PET-OMat-S (machine-learned potential) run on B2 ZnEr in Pm-3m finished: unit-cell volume (Z = 1) = 44.20 Å³, volume per atom = 22.10 Å³
PBE run on orthorhombic HgCdMgTe3 in Imm2 finished: unit-cell volume = 424.4 Å³, number of formula units Z = 2, volume per atom = 35.37 Å³
PBEsol0 run on rhombohedral Ga2In3P2As3 in R3m finished: unit-cell volume (hexagonal axes) = 731.0 Å³, number of atoms in the cell = 30, volume per atom = 24.37 Å³
PET-OMat-S (machine-learned potential) run on tetragonal Al5Co2Mn in I4/mmm finished: unit-cell volume (16 atoms) = 209.9 Å³